AsOFCl2 (space group P21/c)
functional: PET-OMat-S+D3(BJ) (machine-learned potential)
unit cell volume (20 atoms): 462.8 Å³

SnTiSiO6 (space group P1, #1)
functional: rigid-ion Morse (force field)
unit cell volume: 137.0 Å³
number of formula units Z: 1